Calculated properties

SrLu3AlSiO9 (P21/c) | r2SCAN | unit cell volume (60 atoms): 804.6 Å³
Cu2CdSiTeSe3 (Cm) | HSE06 | unit cell volume: 384.8 Å³ | number of formula units Z: 2
CoNiSi4 (I41/amd) | r2SCAN | unit cell volume (Z = 4): 303.1 Å³
MnRhPtAl (F4̄3m, No. 216) | LDA | unit cell volume (16 atoms): 214.8 Å³
YNi₃Al₂ (Cmmm, No. 65) | PBEsol | unit cell volume: 174.1 Å³ | number of atoms in the cell: 12
La₂RhSn₄ (Amm2, No. 38) | r2SCAN+rVV10 | unit cell volume: 373.4 Å³ | number of formula units Z: 2
Sr2AuSi3 (Pmma) | r2SCAN | unit cell volume (Z = 2): 283.0 Å³
A15 Nb₃In | PBEsol | unit cell volume: 145.4 Å³ | number of formula units Z: 2
ScGa (P4/mmm, No. 123) | BEEF-vdW | unit cell volume: 38.04 Å³ | number of atoms in the cell: 2
Ta₂Nb₅N₇ (C2/m, No. 12) | PBE | unit cell volume: 301.9 Å³ | number of atoms in the cell: 28 | volume per atom: 10.78 Å³
CuCd (Pm3̄m, No. 221) | r2SCAN+rVV10 | unit cell volume: 30.82 Å³ | number of formula units Z: 1
Cu₃AgHg₂Si₂Se₄Te₄ (C2, No. 5) | PBEsol | unit cell volume: 817.4 Å³ | number of atoms in the cell: 32